Computed values

Within PBEsol, NaHoS2 (R-3m) (remark: not the ground state) is found to have a volume of the unit cell (hexagonal axes) of 262.4 Å³, a number of atoms in the cell of 12 and a volume per atom of 21.87 Å³.
ordered Mg0.5Zn6.5P2Se4 (P-42m) was studied in r2SCAN+rVV10, where its unit-cell volume equals 540.5 Å³ and its number of atoms in the cell equals 26.
Within PBE, TaW2 (I4/mmm) is found to have a volume of the conventional unit cell (6 atoms) of 100.5 Å³ and a volume per atom of 16.74 Å³.
Hg4S3Te (P3m1) was studied in PBEsol, where its volume of the unit cell (8 atoms) equals 221.3 Å³.